Compound & Symmetry & Method & Result \\
\hline
Ba2ThSe4 & Pbam, No. 55 & r2SCAN+rVV10, harmonic & phonon ω_max (r2SCAN+vdW) 210 1/cm; phonon entropy at 298 K calculated with r2SCAN 303.8 J/(mol K); frequency of the leading phonon instability in r²SCAN (negative, 0 if no mode is unstable) 0 1/cm \\
RbSF5 & Pnma, No. 62 & r2SCAN+rVV10, harmonic & phonon ω_max (r2SCAN+vdW) 784 1/cm; phonon entropy at 298 K from r²SCAN with van der Waals corrections 198.1 J/(mol K); wavenumber of the largest-magnitude imaginary phonon at the r2SCAN level including dispersion interactions (negative by convention, 0 if none) 0 1/cm \\
SrPtIn4 & Cmcm & r2SCAN+rVV10, harmonic & phonon ω_max (r2SCAN+vdW) 183 1/cm; phonon entropy at 298 K from r²SCAN with van der Waals corrections 270.6 J/(mol K); wavenumber of the largest-magnitude imaginary phonon at the r2SCAN level including dispersion interactions (negative by convention, 0 if none) 0 1/cm; 1D u_rms(Pt) at 0 K (r2SCAN+rVV10) 0.03332 Å; average force constant of the Pt atoms from the r2SCAN meta-GGA 130 N/m; 1D u_rms(Pt) at 298 K (r2SCAN) 0.09 Å \\
BaAu2SiSe4 & I222, No. 23 & r2SCAN+rVV10, harmonic & phonon ω_max (r2SCAN+vdW) 427 1/cm; phonon entropy at 298 K calculated with r2SCAN 339.2 J/(mol K) \\
RbLi2BO3 & Pnma, No. 62 & r2SCAN+rVV10, harmonic & phonon ω_max (r2SCAN+vdW) 1385 1/cm; phonon entropy at 298 K from r²SCAN with van der Waals corrections 130.9 J/(mol K); wavenumber of the largest-magnitude imaginary phonon at the r2SCAN level including dispersion interactions (negative by convention, 0 if none) 0 1/cm \\